Simulation summary

crystal  space group  functional  remark  result
a-Se-Ge-Te (31 at.% Ge and 16 at.% Te, balance Se)  -  r2SCAN with HSE06's shift  a learned potential made the glass; this method failed a lab check: Tauc gap, between like materials  calculated band gap energy by the Tauc method 1.139 eV
BaMg2Ni  Cmcm  r2SCAN  metallic, and in good metals electrons carry most of the heat  ratio of bulk to shear moduli (K/G) 1.74; speed of sound (longitudinal) 3.71 km/s; v$_{t}$ 2.12 km/s; average speed of sound 2.35 km/s; θ$_{D}$ 236 K; minimum lattice contribution to the thermal conductivity 0.50 W m⁻¹ K⁻¹